Calculated properties

According to PBE, the Zr-Co-Sn compound Zr6Co7Sn16 (Fm-3m) has a unit cell volume of 2289 Å³ and a number of atoms in the cell of 116.
According to r2SCAN+rVV10, strontium tin telluride (SrSn3Te4) (Cmmm) has a unit cell volume of 533.9 Å³, a number of atoms in the cell of 16 and a volume per atom of 33.37 Å³.
According to r2SCAN+D3(BJ), C10H4P2S2 (P21/c) has a unit cell volume (36 atoms) of 527.8 Å³.
According to PBEsol, gadolinium aluminum hydride (GdAlH6) (R-3m) has a unit cell volume (hexagonal axes, Z = 3) of 200.4 Å³ and a volume per atom of 8.351 Å³.
According to PBE, FePd (P-6m2) has a unit cell volume of 27.81 Å³ and a number of atoms in the cell of 2.
At the r²SCAN level, Ag3Ga2AlSe6 (I-4) shows a unit cell volume (Z = 4) of 1189 Å³.
According to PBEsol, the W-Ta compound W2Ta3 (Fmmm) has a unit cell volume of 335.2 Å³, a number of atoms in the cell of 20 and a volume per atom of 16.76 Å³.
At the PBEsol level, titanium molybdenum tungsten carbide (Ti4MoWC4) (Pm) shows a unit cell volume of 113.8 Å³ and a number of formula units Z of 1.
According to r2SCAN+rVV10, cesium copper sulfide (CsCu3S2) (C2/m) has a unit cell volume of 460.0 Å³, a number of formula units Z of 4 and a volume per atom of 19.17 Å³.
At the r²SCAN level, K2CuF4 (Cmce) shows a unit cell volume (28 atoms) of 432.3 Å³.
At the r²SCAN level, Sn2Si4C3Ge3 (Pmm2) shows a unit cell volume of 206.8 Å³, a number of atoms in the cell of 12 and a volume per atom of 17.23 Å³.
At the r²SCAN level, potassium silver hydride (KAgH3) (I4/mmm) shows a unit cell volume of 270.9 Å³ and a number of atoms in the cell of 20.
According to PBEsol, Zn6Si2NF (Fm-3m) has a unit cell volume (40 atoms) of 576.5 Å³ and a volume per atom of 14.41 Å³.
At the r²SCAN level, Hg4S3Te (Pm) shows a unit cell volume of 226.0 Å³ and a number of formula units Z of 1.
According to CHGNet 0.3.0 (machine-learned potential), titanium vanadium oxide (TiV3O8) (C222) has a unit cell volume (Z = 2) of 277.3 Å³.
At the EAM (force field) level, Pd2Ni5 (Immm) shows a unit cell volume of 170.9 Å³ and a number of atoms in the cell of 14.